| Compound | Symmetry | Case | observed | Method | Remark | Result |
|---|---|---|---|---|---|---|
| C<sub>30</sub>H<sub>32</sub>Cl<sub>2</sub>Cu<sub>2</sub>N<sub>6</sub>O<sub>2</sub>S<sub>2</sub> | C2/m, no. 12 | - | - | r²SCAN+rVV10 | - | average electron effective mass 6.60 m_0 |
| epsilon-NbN | P63/mmc | - | - | r²SCAN | - | average net Bader charge per Nb atom 1.77 e; average net Bader charge per N atom -1.77 e |
| Al<sub>13</sub>In<sub>3</sub>S<sub>21</sub> | Cm, no. 8 | - | - | r²SCAN shifted to the HSE06 gap | - | photon energy hν at the 1 per micron onset of direct absorption 3.90 eV; calculated optical absorption onset relative to E<sub>g</sub> 0.14 eV; photon energy hν at the 10 per micron onset of direct absorption 4.19 eV; direct-transition absorption coefficient α(589 nm) 0.00 per μm; ideal solar cell efficiency for a 0.5 μm thick absorber with direct absorption only 0.1 % |
| Th3PN6 | Cmc21 | - | - | HSE06 | - | calculated band gap in one spin channel 3.68 eV |
| Fm-3m PrH2(111) on R-3m KPrTe2(10-14) | - | - | - | r²SCAN+rVV10 | - | shortest nearest-neighbor distance across the interface 2.42 Å; interfacial dipole -0.363 eV |
| Al<sub>2</sub>Ir<sub>2</sub>Sr | I4/mmm, no. 139 | - | - | r²SCAN | - | ρ × λ (worst axis) 21.0 ×10⁻¹⁶ Ω m² |
| Cmcm Y3Ge4(001) on Pnma NiSi(001) | - | - | - | r²SCAN+rVV10 | - | work of separation (WoS) 2.62 J/m^2; shortest nearest-neighbor distance across the interface 2.39 Å; junction contact potential -1.85 eV |
| yttrium borate | Cmcm, no. 63 | - | - | r²SCAN shifted to the HSE06 gap | - | refractive index for 589 nm light polarised parallel to the a-axis 1.72; RI at 589 nm (along b) 1.75; refractive index n<sub>c</sub> at 589 nm 1.78 |
| Ga<sub>3</sub>MnSc<sub>4</sub> | R-3m, no. 166 | - | - | r²SCAN | - | net magnetization 0.36 μ_B/atom |
| InAl3Sb4 | P-43m | Pd on Al's site | - | the study of a defect (r²SCAN+rVV10, against HSE06's band edges) | - | defect formation energy at mid-gap under the most favorable growth conditions 2.26 eV |
| bismuth copper oxyselenide | P4/nmm, no. 129 | on the r2SCAN structure | band gap = 0.82 eV (ZrSiCuAs type) | r²SCAN with independent particles and HSE06's gap, where absorption reaches 1 per μm | by direct transitions alone, 0.14 eV above the indirect gap | calculated optical (excitonic) gap 1.27 eV |
| MoTeSe | Pnnm, no. 58 | - | - | r²SCAN | - | volume per atom 24.4 Å³ per atom |
| HfZrCoNi | F-43m | - | - | r²SCAN | - | R(450 nm) 42 %; R(550 nm) 46 %; R(633 nm) 51 %; R(650 nm) 51 % |
| Al<sub>4</sub>Mg<sub>8</sub>La | I4/mmm, no. 139 | - | - | r²SCAN | - | volume per atom 21.5 Å³ per atom |
| In<sub>2</sub>Pd<sub>2</sub>Mg<sub>3</sub> | R-3m, no. 166 | - | - | r²SCAN | - | free-carrier plasma frequency 6.30 eV; root-mean-square Fermi velocity 10.6 ×10⁵ m/s; ρ<sub>0</sub> × λ 13.7 ×10⁻¹⁶ Ω m²; minimum plasma energy ħω_p 3.49 eV; maximum plasma frequency 7.31 eV; resistivity–mean free path product along the best axis 10.4 ×10⁻¹⁶ Ω m² |
| RaMnOsO6 | C2 | - | - | r²SCAN+U | - | principal EFG component V<sub>zz</sub> at the Ra site -27.3 ×10²¹ V/m²; Ra quadrupolar asymmetry parameter η<sub>Q</sub> 0.14; principal EFG component V<sub>zz</sub> at the Mn site 3.49 ×10²¹ V/m²; Mn quadrupolar asymmetry parameter η<sub>Q</sub> 0.41; Mn quadrupolar coupling magnitude 27.8 MHz; Mn NQR frequency ν<sub>NQR</sub> (highest line) 8.10 MHz |
| Sn<sub>2</sub>Mg<sub>3</sub>Sr | C2/m, no. 12 | - | - | r²SCAN | - | average net Bader charge per Sr atom 1.41 e; average net Bader charge per Mg atom 1.29 e; average net Bader charge per Sn atom -2.63 e |
| ThHgF<sub>6</sub> | Fm-3m, no. 225 | - | - | r²SCAN | - | E above hull 131 meV atom⁻¹; cohesive energy 4.71 eV atom⁻¹; crystal density 4.88 g/cc; heat of formation with spin-orbit effects included -3.240 eV atom⁻¹ |
| AsSF | P2<sub>1</sub>/m, no. 11 | Cl<sub>S</sub> center | - | r²SCAN+rVV10 with HSE06 band edges | - | zero-phonon transition energy for hole capture by the q = -1 defect 2.15 eV; reorganisation energy λ for hole capture by a centre of charge -1 0.75 eV; average phonon energy for hole capture in charge state -1 23 meV; Huang–Rhys factor (lower bound) for hole capture in the -1 charge state 32.2; classical NMP hole-capture barrier (initial charge state -1) 0.65 eV; peak emission energy E<sub>em</sub> for hole capture at charge -1 (if radiative) 1.40 eV |
| TiMg | P4/nmm, no. 129 | - | - | r²SCAN | - | ρ × λ (worst axis) 46.5 ×10⁻¹⁶ Ω m² |
| GaMn<sub>5</sub>S<sub>8</sub> | F-43m, no. 216 | - | - | r²SCAN | - | μ_0M_s 0.53 T; P(E<sub>F</sub>) 99 % |
| Tl2HfSe3 | P21/m | Br on Se's site, site 2e at 0.13 0.25 0.69 | - | HSE06 | - | (1+/0) donor level above the valence band 1.01 eV; (1+/0) donor level below the conduction band 0.01 eV |
| Sr<sub>6</sub>CoC<sub>2</sub>N<sub>7</sub> | P2<sub>1</sub>2<sub>1</sub>2, no. 18 | - | - | r²SCAN shifted to the HSE06 gap | - | refractive index for 589 nm light polarised parallel to the a-axis 2.36; RI at 589 nm (along b) 2.17; refractive index n<sub>c</sub> at 589 nm 2.41 |
| Cu<sub>3</sub>Pt | Pm-3m, no. 221 | - | - | r²SCAN | - | scattering efficiency of the strongest Raman line 0 ×10⁻⁹ per cm per sr; total Raman scattering efficiency 0 ×10⁻⁹ per cm per sr |
| SrRh2(SeO3)4 | P2/m | - | - | r²SCAN with spin–orbit coupling | - | hole-band spin splitting 0.00 meV; valence-band spin-splitting constant 0.00 eV Å; spin-orbit-induced spin splitting in the conduction band 0.00 meV; spin-splitting coefficient α for conduction electrons 0.00 eV Å |
| V11W2 | R-3m | - | - | r²SCAN | - | incompressibility 178 GPa |
| TiSc<sub>2</sub>O<sub>5</sub> | Cmc2<sub>1</sub>, no. 36 | - | - | r²SCAN | - | r2SCAN-calculated ε<sub>inf</sub> 4.40 |
| BiSr<sub>2</sub>H | P4/nmm, no. 129 | - | - | r²SCAN+rVV10 | - | mean Sr Bader volume 20.9 Å3; mean Bi Bader volume 57.8 Å3; mean H Bader volume 11.5 Å3 |
| MnTi<sub>3</sub> | Immm, no. 71 | - | - | PBEsol | - | frequency of the lowest Γ-point optical mode (negative values denote imaginary frequencies) 92.73 cm⁻¹ |
| FeMgAc<sub>2</sub>O<sub>6</sub> | C2/m, no. 12 | - | - | r²SCAN+U shifted to the HSE06 gap | - | calculated optical absorption onset relative to E<sub>g</sub> 0.25 eV; photon energy hν at the 10 per micron onset of direct absorption 2.15 eV; ideal solar cell efficiency for a 0.5 μm thick absorber with direct absorption only 22.8 % |
| In<sub>3</sub>Se<sub>2</sub>S<sub>2</sub> | C2/m, no. 12 | - | - | r²SCAN | - | volume per atom 25.1 Å³ per atom |
| cubic sodium selenoantimonate | - | - | - | r²SCAN+rVV10 | - | shortest Sb–Se bond length 2.49 Å; shortest Na–Se bond length 3.05 Å |